With rev-vdW-DF2, we obtain for rhombohedral SbI₃ a unit cell volume (hexagonal axes, Z = 6) of 986.9 Å³.
Calculations on ScIrRhAl intermetallic (space group I-4m2, #119) with BEEF-vdW yield a unit cell volume of 122.0 Å³ and a number of formula units Z of 2.
With HSE06, we obtain for Ti₃VMoN₅ (titanium vanadium molybdenum nitride) (space group R3m, #160) a unit cell volume (hexagonal axes, 30 atoms) of 276.4 Å³.
With r2SCAN, we obtain for PmHg₆Zn intermetallic (space group Fm-3m, #225) a unit cell volume (Z = 4) of 782.7 Å³ and a volume per atom of 24.46 Å³.
With PBEsol, we obtain for Zr₄ZnC₂Sb (space group P-6m2, #187) a unit cell volume of 136.1 Å³ and a number of atoms in the cell of 8.
Calculations on IrNi₃GeSi₃ (space group R3, #146) with PBEsol yield a unit cell volume (hexagonal axes, 24 atoms) of 289.4 Å³.
With MACE-MPA-0 (machine-learned potential), we obtain for La₃BiO₄Cl₄ (space group I4mm, #107) a unit cell volume of 474.5 Å³ and a number of atoms in the cell of 24.
With r2SCAN, we obtain for La₂Mn₃IrSi₄ (lanthanum manganese iridium silicide) (space group P-4m2, #115) a unit cell volume of 181.9 Å³, a number of atoms in the cell of 10 and a volume per atom of 18.19 Å³.
With r2SCAN, we obtain for CuAl2-type FeGe₂ a unit cell volume (Z = 4) of 171.8 Å³.
With r2SCAN, we obtain for Ba₂HfS₅ (barium hafnium sulfide) (space group P2, #3) a unit cell volume of 659.8 Å³ and a number of atoms in the cell of 24.
Calculations on TaVN2 (space group P-6) with PBEsol yield a unit cell volume (Z = 3) of 123.9 Å³.
With r2SCAN, we obtain for RbLaO₂ (rubidium lanthanum oxide) (space group P6₃/mmc, #194) a unit cell volume of 158.0 Å³ and a number of formula units Z of 2.
Calculations on SiO2 (space group P6222) with CHGNet 0.3.0 (machine-learned potential) yield a unit cell volume of 126.5 Å³ and a number of formula units Z of 3.
Calculations on Ca₄PtZn intermetallic (space group C2/c, #15) with r2SCAN yield a unit cell volume of 717.1 Å³, a number of atoms in the cell of 24 and a volume per atom of 29.88 Å³.
Calculations on WTi2S6 (space group P-31m) with SCAN yield a unit cell volume of 166.0 Å³ and a number of atoms in the cell of 9.
Calculations on Ru3Co5 (space group Cmmm) with r2SCAN yield a unit cell volume of 195.2 Å³, a number of formula units Z of 2 and a volume per atom of 12.20 Å³.
Calculations on Nb₄Ni intermetallic (space group Fmmm, #69) with r2SCAN+rVV10 yield a unit cell volume of 326.5 Å³ and a number of formula units Z of 4.
With PBE, we obtain for ZnTiSn intermetallic (space group P6₃/mmc, #194) a unit cell volume (Z = 2) of 109.1 Å³ and a volume per atom of 18.18 Å³.
Calculations on Ba₂SrTi₃O₉ (barium strontium titanium oxide) (space group P3m1, #156) with PBEsol yield a unit cell volume (Z = 1) of 187.8 Å³.
With PBEsol, we obtain for Mn₂PdIn intermetallic (space group F-43m, #216) a unit cell volume of 243.8 Å³ and a number of atoms in the cell of 16.
Calculations on KScTi₂O₆ (potassium scandium titanium oxide) (space group Amm2, #38) with r2SCAN yield a unit cell volume of 236.9 Å³ and a number of formula units Z of 2.
Calculations on CsAg2I3 (space group Cmcm) with r2SCAN+rVV10 yield a unit cell volume (24 atoms) of 936.0 Å³.
With GFN1-xTB (tight binding), we obtain for Sn2Si3 (space group R3m) a unit cell volume (hexagonal axes, 30 atoms) of 783.4 Å³ and a volume per atom of 26.11 Å³.
With r2SCAN, we obtain for La₆Al₃Zn₂Cd intermetallic (space group Cmmm, #65) a unit cell volume of 667.1 Å³ and a number of atoms in the cell of 24.
Calculations on Zn(OH)F (space group Pnma, #62) with r2SCAN+rVV10 yield a unit cell volume of 146.7 Å³ and a number of atoms in the cell of 16.
With r2SCAN, we obtain for Li₂Ti₃Ag₅ intermetallic (space group P4/nmm, #129) a unit cell volume (Z = 2) of 344.6 Å³.
Calculations on CeZnGeH (space group P3m1) with r2SCAN yield a unit cell volume of 67.92 Å³ and a number of formula units Z of 1.
Calculations on AgNO₃ (space group R3c, #161) with r2SCAN yield a unit cell volume (hexagonal axes, 30 atoms) of 377.1 Å³.
Calculations on HfZr₃Si₄S₄ (space group I4mm, #107) with PET-OMat-S+D3(BJ) (machine-learned potential) yield a unit cell volume of 394.8 Å³, a number of atoms in the cell of 24 and a volume per atom of 16.45 Å³.
Calculations on Ga₃NAs₂ (space group Imm2, #44) with MACE-MPA-0 (machine-learned potential) yield a unit cell volume of 231.0 Å³ and a number of atoms in the cell of 12.
With PET-OMat-S (machine-learned potential), we obtain for HfMoP₂ (hafnium molybdenum phosphide) (space group Imm2, #44) a unit cell volume (Z = 2) of 129.2 Å³.
With PBEsol, we obtain for Zr₃CN₂ (space group P-3m1, #164) a unit cell volume (6 atoms) of 72.82 Å³.